- Li$_3$La$_6$ZnIn$_3$Se$_{16}$ in R3c: r2SCANh magnetic moment per formula unit 0.00 μB